First-principles data

1. Ga6 N5 O1 [P3m1]: r2SCAN unit cell volume 140.4 Å³, number of atoms in the cell 12
2. ordered Hf0.5Ti0.5PdW [Imm2]: HSE06 unit cell volume (12 atoms) 203.7 Å³
3. Cu2 O3 Tc1 [C2/m]: r2SCAN+rVV10 unit cell volume 285.4 Å³, number of formula units Z 4
4. O3 Sr1 Zr1 [Pnma]: PET-OMAD-S (machine-learned potential) unit cell volume (20 atoms) 272.9 Å³, volume per atom 13.65 Å³
5. Y2BiPS2 [P-4m2]: PET-OMat-S (machine-learned potential) unit cell volume (Z = 1) 134.4 Å³
6. Se2 Si1 [P3121]: LDA unit cell volume 215.9 Å³, number of atoms in the cell 9, volume per atom 23.99 Å³
7. Ce1 Pa1 Rb2 Se4 [P2/m]: r2SCAN+rVV10 unit cell volume (Z = 1) 257.0 Å³
8. MnFePt2 [Pmmm]: PET-OMat-S (machine-learned potential) unit cell volume 51.90 Å³, number of atoms in the cell 4
9. Ta2GaC MAX phase [P63/mmc]: PBEsol unit cell volume 112.4 Å³, number of formula units Z 2
10. Cu1 Mn1 O5 V1 [C2/c]: r2SCAN unit cell volume 365.8 Å³, number of formula units Z 4, volume per atom 11.43 Å³
11. Ca12 H4 O20 Si3 [P42/n]: PBEsol unit cell volume 936.8 Å³, number of atoms in the cell 78, volume per atom 12.01 Å³
12. rock-salt SnAs [Fm-3m]: r2SCAN unit cell volume (8 atoms) 190.1 Å³
13. Au1 Ta1 Zn1 [F-43m]: r2SCAN unit cell volume (12 atoms) 213.1 Å³
14. ordered ZrS0.25Se1.5Te0.25 [P3m1]: r2SCAN+D3(BJ) unit cell volume 309.6 Å³, number of atoms in the cell 12, volume per atom 25.80 Å³
15. Al1 As4 Cu1 Ge2 [I-42m]: r2SCAN unit cell volume (16 atoms) 354.7 Å³
16. C1 Ge1 Si2 Sn2 [Cm]: r2SCAN+D3(BJ)-ATM unit cell volume (Z = 2) 250.0 Å³, volume per atom 20.84 Å³
17. Cl7 Cs1 Ge2 Rb2 [C2/m]: r2SCAN+rVV10 unit cell volume (24 atoms) 741.6 Å³
18. GeSi3O8 [C2/m]: LDA unit cell volume (24 atoms) 194.2 Å³
19. Ge4 Hf2 Ni4 Ti1 [Immm]: PBEsol unit cell volume (Z = 2) 312.3 Å³
20. H6 Li4 Tc1 [C2/c]: r2SCAN unit cell volume (44 atoms) 388.5 Å³
21. Ag9 Pt1 [Pmmm]: HSE06 unit cell volume 173.6 Å³, number of atoms in the cell 10
22. Cl1 Cu6 O8 Y1 [Fm-3m]: r2SCAN unit cell volume 772.5 Å³, number of atoms in the cell 64
23. In1 Pt2 Sb1 Zr2 [I-42d]: r2SCAN unit cell volume (Z = 4) 519.8 Å³
24. As2 Ca4 Ga1 Na1 Te3 [P21/c]: r2SCAN+rVV10 unit cell volume (44 atoms) 1228 Å³